LDA predicts that tetragonal Ti3RuRh2 (space group P4/mmm, No. 123) has a ΔE_f of -0.74 eV atom⁻¹.
r²SCAN gives trigonal CuTcO4 (space group P3121, No. 152) a ΔE_f of -1.26 eV atom⁻¹.
r²SCAN predicts that tetragonal Lu2RhHg (space group P4/mmm, No. 123) has a ΔE_f of -0.76 eV atom⁻¹.
r2SCAN+U gives tetragonal KMnCl3 (space group P4/mbm, No. 127) a ΔE_f of -1.90 eV atom⁻¹. Experiment gives KMnCl3 (phase not stated) a formation enthalpy of -223.4 kcal/mol (298 K, solution calorimetry).
PBEsol predicts that tetragonal Fe2RuCd3 (space group P4/mmm, No. 123) has a ΔE_f of 0.45 eV atom⁻¹.
r²SCAN predicts that Mg6CuAl (space group Amm2) has a ΔE_f of 0.05 eV atom⁻¹.
r2SCANh gives monoclinic Cs3Lu2Ge3TaTeO16 (space group Cm, No. 8) a ΔE_f of -2.38 eV atom⁻¹.
HSE06 predicts that monoclinic Al8CoPtNi2 (space group C2/m, No. 12) has a ΔE_f of -0.45 eV atom⁻¹.
r²SCAN predicts that tetragonal Rh2VGa (space group P4/mmm, No. 123) has a ΔE_f of -0.59 eV atom⁻¹.
r2SCAN+rVV10 predicts that CaAgGa2Ge (space group I4mm) (remark: doubtful: it includes the strain energy of another functional's geometry) has a ΔE_f of -0.37 eV atom⁻¹.
SevenNet-0 (machine-learned potential) gives tetragonal IrCo12Ga3 (space group P4/mmm, No. 123) a ΔE_f of -0.07 eV atom⁻¹.
PET-MAD-S 1.6 (machine-learned potential) gives Ag2BiSbSe4 (space group Cmme) a ΔE_f of -0.24 eV atom⁻¹.
r²SCAN predicts that tetragonal LaZn4Ge3 (space group P4/mmm, No. 123) has a ΔE_f of -0.29 eV atom⁻¹.
HSE06 predicts that orthorhombic Nb3MoRu (space group Cmcm, No. 63) (remark: doubtful: it includes the strain energy of another functional's geometry) has a ΔE_f of -0.33 eV atom⁻¹.
r²SCAN predicts that tetragonal CeTi2B2 (space group I4/mmm, No. 139) has a ΔE_f of -0.27 eV atom⁻¹.
r2SCAN+U gives triclinic LiCo(PO4)F (space group P-1, No. 2) a ΔE_f of -2.24 eV atom⁻¹.
r²SCAN gives tetragonal CrMnNi2 (space group I-4m2, No. 119) a ΔE_f of -0.07 eV atom⁻¹.
WC predicts that Hg2GeO4 (space group Fddd) (remark: doubtful: it includes the strain energy of another functional's geometry) has a ΔE_f of -0.91 eV atom⁻¹.
HSE06 predicts that orthorhombic Mg3WN4 (space group Pmn21, No. 31) has a ΔE_f of -0.88 eV atom⁻¹.
r2SCAN+rVV10 gives monoclinic Tl2AcBiS4 (space group P2/m, No. 10) a ΔE_f of -1.10 eV atom⁻¹.
r²SCAN gives Cu2BeSiS4 (space group I-4) a ΔE_f of -0.74 eV atom⁻¹.
r2SCANh predicts that monoclinic Sr5Cu12MnSi6Se24 (space group C2, No. 5) has a ΔE_f of -0.83 eV atom⁻¹.
r2SCAN+rVV10 gives As5Te7At (space group Cm) a ΔE_f of -0.01 eV atom⁻¹.
PET-OMat-S (machine-learned potential) gives GaAlPN (space group P3m1) a ΔE_f of -0.41 eV atom⁻¹.
r2SCAN+rVV10 gives rhombohedral RhVS3 (space group R3m, No. 160) a ΔE_f of -0.90 eV atom⁻¹.
LDA gives C22H12Se4 (space group P-1) a ΔE_f of 0.12 eV atom⁻¹.
PBEsol gives tetragonal LuCu2Si2 (space group I4/mmm, No. 139) a ΔE_f of -0.60 eV atom⁻¹.
PBEsol gives orthorhombic Pt3Hg5 (space group Cmmm, No. 65) a ΔE_f of 0.06 eV atom⁻¹.
r2SCAN+rVV10 gives tetragonal LaOsGe3 (space group I4mm, No. 107) a ΔE_f of -0.57 eV atom⁻¹.
revPBE gives 1T-PdTe2 a ΔE_f of -0.30 eV atom⁻¹. In experiments on it, the formation enthalpy is -75.75 kJ/mol (298.15 K, solution calorimetry).
r2SCAN+U+rVV10 predicts that Co(H3PO4)2(H2PO4)2 (space group P-1) has a ΔE_f of -1.73 eV atom⁻¹.
HSE06 gives In2Au4BiSb (space group Amm2) (1 + 1 superlattice) (remark: doubtful: it includes the strain energy of another functional's geometry) a ΔE_f of -0.10 eV atom⁻¹.